{"compound": "Cu6GaO8Cl", "space_group": "Fm-3m", "method": "DFT (r2SCAN)", "mean Bader basin volume (Cu) [Å³]": 10.1, "mean Bader basin volume (Ga) [Å³]": 7.6, "mean Bader basin volume (Cl) [Å³]": 26.9, "mean Bader basin volume (O) [Å³]": 10.7}
{"compound": "Ni5SbAs", "space_group": "#123", "method": "DFT (r2SCAN)", "mean Bader basin volume (Ni) [Å³]": 11.6, "mean Bader basin volume (Sb) [Å³]": 16.8, "mean Bader basin volume (As) [Å³]": 15.0}
{"compound": "C12H14N2O3", "space_group": "P-1", "method": "r2SCAN+rVV10", "mean Bader basin volume (C) [Å³]": 8.7, "mean Bader basin volume (H) [Å³]": 6.3, "mean Bader basin volume (O) [Å³]": 16.8, "mean Bader basin volume (N) [Å³]": 9.2}
{"compound": "BaHo2S4", "space_group": "#62", "method": "r2SCAN+rVV10", "mean Bader basin volume (Ba) [Å³]": 25.5, "mean Bader basin volume (Ho) [Å³]": 15.3, "mean Bader basin volume (S) [Å³]": 29.9}